Simulation summary

orthorhombic NiIr2 (Cmmm) by HSE06 (remark: doubtful: it includes the strain energy of another functional's geometry) => energy per atom referenced to the I4/mmm atomic arrangement -19.41 meV atom⁻¹